Computed values

Formula  Symmetry  Functional  Remark  Magnetic moment per formula unit [μB]
MoCd₈Hg₂LiS₁₂  P1, #1  r2SCAN+rVV10  the magnetic order is undecided  3.00
Th₂SiCl₂  P3̄m1, #164  r2SCAN+D4  -  0.00
Hf₃Sc₂Lu₂O₁₂  P1̄, #2  r2SCAN  -  0.00
AgTmKO₂  P2/m, #10  r2SCAN  4f moments left out  0.00
Ti₇GaO₁₆  Immm, #71  r2SCANh  -  0.50
rock-salt EuO  -  r2SCAN0  -  7.0
RuFe₂CrTa₂  C2/m, #12  AM05  another spin order may be lower  1.06
Mo₃NbCs₈O₁₆  P1̄, #2  r2SCAN+U  -  0.00
ZrWO5  C2/c  HSE06  -  0.00
Heusler SnPd₂Tm  -  HSE12s  other calculations of this phase find no net moment  2.10
stannite SnCoCu₂Se₄  -  LDA  other calculations of this phase find no net moment  2.70
La₂NaSb₃O₁₁  Pn3̄, #201  r2SCAN  -  0.00
NiCa₂  Cmcm, #63  r2SCAN  -  0.00
IrUGe₂  Immm, #71  r2SCAN  -  0.00
AuCu3-type In₃Sc  -  r2SCAN  -  0.00
Pu₂CoNaO₈  Cmmm, #65  r2SCAN  -  0.00